Q: What does r2SCAN+rVV10 give for Cs2NaCl3 (Cmcm)?
A: The field gradient Vzz (Na) is 0.25 ×10²¹ V/m², the field gradient's asymmetry (Na) is 0.40, the quadrupole coupling size (Na) is 0.624 MHz and the highest NQR line (Na) is 0.320 MHz.

Task: estimate the r2SCAN result for NbNi4Cu (F-43m).
Answer: field gradient Vzz (Nb) 0.00 ×10²¹ V/m², field gradient Vzz (Ni) -3.63 ×10²¹ V/m², field gradient's asymmetry (Ni) 0.00, quadrupole coupling size (Ni) 14.2 MHz, highest NQR line (Ni) 7.12 MHz and field gradient Vzz (Cu) 0.00 ×10²¹ V/m²

Task: estimate the r2SCAN result for NaCoZrSe3 (P21/m).
Answer: field gradient Vzz (Na) 0.55 ×10²¹ V/m², field gradient's asymmetry (Na) 0.04, quadrupole coupling size (Na) 1.38 MHz, highest NQR line (Na) 0.688 MHz, field gradient Vzz (Co) 2.42 ×10²¹ V/m² and field gradient's asymmetry (Co) 0.06

Q: What does r2SCAN+rVV10 give for C9H3FMn2O6 (C2/c)?
A: The field gradient Vzz (Mn) is -4.86 ×10²¹ V/m², the field gradient's asymmetry (Mn) is 0.63, the quadrupole coupling size (Mn) is 38.8 MHz, the highest NQR line (Mn) is 10.9 MHz, the field gradient Vzz (F) is 2.32 ×10²¹ V/m² and the field gradient's asymmetry (F) is 0.24.

Q: What does r2SCAN give for CaGeF (R-3m)?
A: The field gradient Vzz (Ca) is -0.22 ×10²¹ V/m², the field gradient's asymmetry (Ca) is 0.00, the quadrupole coupling size (Ca) is 0.215 MHz, the highest NQR line (Ca) is 0.046 MHz, the field gradient Vzz (Ge) is -6.22 ×10²¹ V/m² and the field gradient's asymmetry (Ge) is 0.00.

Task: estimate the r2SCAN result for Ti8MnGa2 (Immm).
Answer: field gradient Vzz (Mn) 5.18 ×10²¹ V/m², field gradient's asymmetry (Mn) 0.55, quadrupole coupling size (Mn) 41.3 MHz, highest NQR line (Mn) 11.8 MHz, field gradient Vzz (Ga) 2.39 ×10²¹ V/m² and field gradient's asymmetry (Ga) 0.82

Task: estimate the r2SCAN+rVV10 result for BaLaAgTe2S (Cmcm).
Answer: field gradient Vzz (La) -3.30 ×10²¹ V/m², field gradient's asymmetry (La) 0.30, quadrupole coupling size (La) 16.5 MHz, highest NQR line (La) 3.49 MHz, field gradient Vzz (Te) 15.4 ×10²¹ V/m² and field gradient's asymmetry (Te) 0.21

Q: What does r2SCAN give for Hf2CoRu5B2 (P4/mbm)?
A: The field gradient Vzz (Hf) is -8.47 ×10²¹ V/m², the field gradient's asymmetry (Hf) is 0.45, the quadrupole coupling size (Hf) is 690 MHz, the highest NQR line (Hf) is 145 MHz, the field gradient Vzz (Co) is 1.86 ×10²¹ V/m² and the field gradient's asymmetry (Co) is 0.00.

Task: estimate the r2SCAN+U result for Ba2CuMgFe2F14 (C2/c).
Answer: field gradient Vzz (Ba) -4.65 ×10²¹ V/m², field gradient's asymmetry (Ba) 0.56, quadrupole coupling size (Ba) 26.5 MHz, highest NQR line (Ba) 13.9 MHz, field gradient Vzz (Cu) -23.0 ×10²¹ V/m² and field gradient's asymmetry (Cu) 0.48

Q: What does r2SCAN give for ordered W0.5Mo0.5B (Amm2)?
A: The field gradient Vzz (W) is 3.94 ×10²¹ V/m², the field gradient's asymmetry (W) is 0.02, the field gradient Vzz (Mo) is 1.79 ×10²¹ V/m², the field gradient's asymmetry (Mo) is 0.06, the quadrupole coupling size (Mo) is 0.950 MHz and the highest NQR line (Mo) is 0.285 MHz.

Task: estimate the r2SCAN+rVV10 result for AgGaSnS4 (I-4).
Answer: field gradient Vzz (Ag) 3.34 ×10²¹ V/m², field gradient's asymmetry (Ag) 0.00, field gradient Vzz (Ga) 2.29 ×10²¹ V/m², field gradient's asymmetry (Ga) 0.00, quadrupole coupling size (Ga) 9.47 MHz and highest NQR line (Ga) 4.73 MHz

Task: estimate the r2SCAN+rVV10 result for Sn(BF4)F (Cc).
Answer: field gradient Vzz (Sn) -21.1 ×10²¹ V/m², field gradient's asymmetry (Sn) 0.49, field gradient Vzz (B) -0.47 ×10²¹ V/m², field gradient's asymmetry (B) 0.80, quadrupole coupling size (B) 0.460 MHz and highest NQR line (B) 0.253 MHz

Task: estimate the r2SCAN result for Sc6ZnP2S3 (C2/m).
Answer: field gradient Vzz (Zn) -5.50 ×10²¹ V/m², field gradient's asymmetry (Zn) 0.04, quadrupole coupling size (Zn) 16.2 MHz, highest NQR line (Zn) 4.87 MHz, field gradient Vzz (P) 0.39 ×10²¹ V/m² and field gradient's asymmetry (P) 0.82

Task: estimate the r2SCAN result for ZrVFe (Imma).
Answer: field gradient Vzz (Zr) 1.93 ×10²¹ V/m², field gradient's asymmetry (Zr) 0.41, quadrupole coupling size (Zr) 8.19 MHz, highest NQR line (Zr) 2.38 MHz, field gradient Vzz (V) -1.55 ×10²¹ V/m² and field gradient's asymmetry (V) 0.05

Task: estimate the r2SCAN result for Zr2TiIr2In3 (Amm2).
Answer: field gradient Vzz (Zr) 10.7 ×10²¹ V/m², field gradient's asymmetry (Zr) 0.36, quadrupole coupling size (Zr) 45.4 MHz, highest NQR line (Zr) 13.3 MHz, field gradient Vzz (Ti) 5.07 ×10²¹ V/m² and field gradient's asymmetry (Ti) 0.42

Q: What does r2SCAN+U give for Na3LiNiSeO6 (C2)?
A: The field gradient Vzz (Li) is 0.099 ×10²¹ V/m², the field gradient's asymmetry (Li) is 0.01, the quadrupole coupling size (Li) is 0.096 MHz, the highest NQR line (Li) is 0.048 MHz, the field gradient Vzz (Ni) is 0.67 ×10²¹ V/m² and the field gradient's asymmetry (Ni) is 0.35.

Task: estimate the r2SCAN result for Th6AsP2S3 (C2/m).
Answer: field gradient Vzz (As) 0.73 ×10²¹ V/m², field gradient's asymmetry (As) 0.11, quadrupole coupling size (As) 5.46 MHz, highest NQR line (As) 2.74 MHz, field gradient Vzz (P) 0.28 ×10²¹ V/m² and field gradient's asymmetry (P) 0.21

Q: What does r2SCAN give for VFe5Rh6 (P2/m)?
A: The field gradient Vzz (V) is -2.47 ×10²¹ V/m², the field gradient's asymmetry (V) is 0.16, the quadrupole coupling size (V) is 3.11 MHz and the highest NQR line (V) is 0.664 MHz.

Q: What does r2SCAN+rVV10 give for KMgInCl6 (P-31c)?
A: The field gradient Vzz (K) is -0.82 ×10²¹ V/m², the field gradient's asymmetry (K) is 0.00, the quadrupole coupling size (K) is 1.20 MHz, the highest NQR line (K) is 0.598 MHz, the field gradient Vzz (Mg) is 0.022 ×10²¹ V/m² and the field gradient's asymmetry (Mg) is 0.00.

Q: What does r2SCAN+rVV10 give for LiYIn2Cl6 (P21/c)?
A: The field gradient Vzz (In) is 1.60 ×10²¹ V/m², the field gradient's asymmetry (In) is 0.75, the quadrupole coupling size (In) is 29.9 MHz and the highest NQR line (In) is 4.74 MHz.

Q: What does r2SCAN give for LaFe2Ga2C (P4/mmm)?
A: The field gradient Vzz (La) is -8.56 ×10²¹ V/m², the field gradient's asymmetry (La) is 0.00, the quadrupole coupling size (La) is 42.6 MHz, the highest NQR line (La) is 9.14 MHz, the field gradient Vzz (Fe) is -4.91 ×10²¹ V/m² and the field gradient's asymmetry (Fe) is 0.54.

Task: estimate the r2SCAN result for Sc2Au7Zn12 (P-3).
Answer: field gradient Vzz (Sc) -2.48 ×10²¹ V/m², field gradient's asymmetry (Sc) 0.00, quadrupole coupling size (Sc) 13.2 MHz and highest NQR line (Sc) 2.83 MHz

Task: estimate the r2SCAN result for Pt2GaSn (Pnma).
Answer: field gradient Vzz (Ga) -6.41 ×10²¹ V/m², field gradient's asymmetry (Ga) 0.06, quadrupole coupling size (Ga) 26.5 MHz, highest NQR line (Ga) 13.3 MHz, field gradient Vzz (Sn) 7.75 ×10²¹ V/m² and field gradient's asymmetry (Sn) 0.19

Task: estimate the r2SCAN result for NbCo4Zn (F-43m).
Answer: field gradient Vzz (Nb) 0.00 ×10²¹ V/m², field gradient Vzz (Co) -4.91 ×10²¹ V/m², field gradient's asymmetry (Co) 0.00, quadrupole coupling size (Co) 49.9 MHz, highest NQR line (Co) 10.7 MHz and field gradient Vzz (Zn) 0.00 ×10²¹ V/m²

Task: estimate the r2SCAN+rVV10 result for Hg3SbI3 (Pm).
Answer: field gradient Vzz (Sb) -9.42 ×10²¹ V/m², field gradient's asymmetry (Sb) 0.98, quadrupole coupling size (Sb) 124 MHz and highest NQR line (Sb) 32.8 MHz

Task: estimate the r2SCAN result for Co2Ni3Cu (P4/mmm).
Answer: field gradient Vzz (Co) -1.45 ×10²¹ V/m², field gradient's asymmetry (Co) 0.00, quadrupole coupling size (Co) 14.7 MHz, highest NQR line (Co) 3.15 MHz, field gradient Vzz (Cu) 0.73 ×10²¹ V/m² and field gradient's asymmetry (Cu) 0.00

Task: estimate the r2SCAN+U result for NaCd2PuO6 (R3).
Answer: field gradient Vzz (Na) 0.29 ×10²¹ V/m², field gradient's asymmetry (Na) 0.00, quadrupole coupling size (Na) 0.726 MHz and highest NQR line (Na) 0.363 MHz

Task: estimate the r2SCAN result for Hf3Ru2Pt (P4/mmm).
Answer: field gradient Vzz (Ru) 2.58 ×10²¹ V/m², field gradient's asymmetry (Ru) 0.00, quadrupole coupling size (Ru) 28.7 MHz and highest NQR line (Ru) 8.61 MHz

Task: estimate the r2SCAN+rVV10 result for C6H10N3O11P2Tb (C2/c).
Answer: field gradient Vzz (P) 4.00 ×10²¹ V/m² and field gradient's asymmetry (P) 0.25

Task: estimate the r2SCAN result for Cs3KAu2O (Immm).
Answer: field gradient Vzz (K) -8.54 ×10²¹ V/m², field gradient's asymmetry (K) 0.12, quadrupole coupling size (K) 12.5 MHz, highest NQR line (K) 6.24 MHz, field gradient Vzz (O) -2.16 ×10²¹ V/m² and field gradient's asymmetry (O) 0.57

Task: estimate the r2SCAN result for Ca5InSi2 (I4/mcm).
Answer: field gradient Vzz (Si) 2.57 ×10²¹ V/m² and field gradient's asymmetry (Si) 0.91

Task: estimate the r2SCAN+U result for Cu3TiO4 (Pnnm).
Answer: field gradient Vzz (Ti) -2.66 ×10²¹ V/m², field gradient's asymmetry (Ti) 0.45, quadrupole coupling size (Ti) 15.9 MHz and highest NQR line (Ti) 3.33 MHz